First-principles data

| formula | space group | method | valence-band spin splitting [meV] | VB spin-splitting coefficient α [eV Å] | magnitude of the conduction-band spin splitting [meV] | spin-splitting parameter α of the conduction band [eV Å] |
|---|---|---|---|---|---|---|
| LiHgNpO₅ | #15 | r²SCAN + SOC | 0.00 | 0.00 | 0.00 | 0.00 |